First-principles data

Calculations on BaTlBi (space group P3m1) with r2SCAN+rVV10 yield an energy separation ΔE to the next valence band of 0.82 eV.
Calculations on Ti0.43Nb0.38Ge0.19O2.19 glass with r2SCAN+rVV10 (remark: a learned potential made the glass) yield a density of 4.156 g/cm^3, a Young's modulus (Y) of 82.612 GPa, an average cation CN of 5.280, an average bond length d_avg of 1.916 Å and a formation energy of -2.811 eV atom⁻¹.
With r2SCAN, we obtain for Ti4ZnSi7 (space group I-4m2) a real part ε1 of the complex permittivity for 633 nm light of 10 and an imaginary part of the dielectric constant at a wavelength of 633 nm of 24.
Calculations on the Ni 2p photoelectron line of rhombohedral nickel carbide (reference: NiAl, in space group 221) with r2SCAN yield an electron binding energy with the Fermi level taken as zero of 852.60 eV, a ΔBE of -0.20 eV, an initial-state CLS of 0.01 eV and a final-state part of the XPS binding energy shift of -0.21 eV.
Calculations on a self-trapped electron in AgInP2Se6 (space group P-31c) with r2SCAN+rVV10 (remark: no self-trapped carrier was found) yield a self-trapping energy of 0.00 eV.
With r2SCAN+rVV10, we obtain for Cs2Sn3Sb2S10 (space group P21/c) a size of the Sb NMR quadrupolar coupling CQ of 353 MHz and a highest nuclear quadrupole resonance frequency of antimony of 104 MHz.
Calculations on CaMnN3 (space group Cmcm) with r2SCAN yield a CIELAB lightness of 75, a CIELAB a* of -4, a b* value of 10 and a C* (CIELAB color) of 11.
With r2SCAN, we obtain for Li2BeSiTe4 (space group I-4) (at a pressure of 2 GPa) a low-frequency dielectric constant of 8.0.
Calculations on MgIr2In2 (space group Immm) with r2SCAN yield a bulk modulus B of 140 GPa.
Calculations on Fm-3m HfN(100) on I4/mcm Fe2B(001) with r2SCAN+rVV10 yield a work of separation W_sep of 3.21 J/m², a minimum atom–atom distance between film and substrate of 1.55 Å and a ΔΦ (HfN relative to Fe2B) of -3.26 eV.
Calculations on the Hf5Ru4In (110) surface (space group P4/mmm) (6.7 Å thick film) with HSE06 yield a calculated Eg of 0.00 eV.
With r2SCAN, we obtain for Sc8CAs3Te4 (space group R-3m) a Bader partial charge averaged over Sc sites of 1.63 e, a Bader partial charge averaged over C sites of -2.34 e, a Bader partial charge averaged over As sites of -1.84 e and a Bader partial charge averaged over Te sites of -1.30 e.
Calculations on CeYbSe3 (space group Cmcm) with HSE06 yield a magnitude of the largest Ce magnetic moment within atomic spheres of 0.98 μB and a magnitude of the largest Yb magnetic moment within atomic spheres of 0.96 μB.
With r2SCAN, we obtain for KRuO4 (space group I41/a) a Bader partial charge averaged over K sites of 0.90 e, a Bader partial charge averaged over Ru sites of 2.29 e and a Bader partial charge averaged over O sites of -0.80 e.
With r2SCAN, we obtain for AcGa3(BO3)4 (space group R32) a r2SCAN gap without SOC of 5.07 eV.
With r2SCAN, we obtain for La5Rh3In2 (space group I213) an electric field gradient Vzz at Rh of -15.2 ×10²¹ V/m², an electric field gradient asymmetry η at the rhodium nucleus of 0.76, an electric field gradient Vzz at In of 3.12 ×10²¹ V/m², an electric field gradient asymmetry η at the indium nucleus of 0.00, a size of the In NMR quadrupolar coupling CQ of 58.2 MHz and a highest nuclear quadrupole resonance frequency of indium of 9.70 MHz.